Calculated properties

crystal; space group; method; result; measured
AlNaO8Ti3; Cm; r2SCAN; "energy above the convex hull 3 meV atom⁻¹; atomization energy per atom 6.37 eV/atom; D_calc 3.82 g/cc"; -
CePbSe4Tl2; P2/m; r2SCAN+rVV10; "energy above the convex hull 14 meV atom⁻¹; atomization energy per atom 3.92 eV/atom; D_calc 7.40 g/cc; E_form (SOC) -0.988 eV/atom"; -
H2STh; Pmmn; r2SCAN; "energy above the convex hull 0.0 meV atom⁻¹; atomization energy per atom 4.67 eV/atom; D_calc 7.71 g/cc; E_form (SOC) -1.276 eV/atom"; -
SrCl2F8; I422; r2SCAN; "energy above the convex hull 33 meV atom⁻¹; atomization energy per atom 2.65 eV/atom; D_calc 2.94 g/cc"; -
half-Heusler IrSbZr; -; r2SCAN; "energy above the convex hull 0.0 meV atom⁻¹; atomization energy per atom 6.23 eV/atom; D_calc 10.61 g/cc; E_form (SOC) -1.095 eV/atom"; -
Pb2Rb2Se6U; C2/m; r2SCAN+rVV10; "energy above the convex hull 50 meV atom⁻¹; atomization energy per atom 3.83 eV/atom; D_calc 5.75 g/cc; E_form (SOC) -1.072 eV/atom"; -
HfK2SnTe4; P2/m; r2SCAN+rVV10; "energy above the convex hull 0.0 meV atom⁻¹; atomization energy per atom 3.71 eV/atom; D_calc 5.45 g/cc; E_form (SOC) -0.947 eV/atom"; -
strontium metaniobate; Pbam; r2SCAN; "energy above the convex hull 22 meV atom⁻¹; atomization energy per atom 6.63 eV/atom; D_calc 5.10 g/cc"; SrNb2O6 (monoclinic, P21/c): density 5.11 g/cm³ (298 K)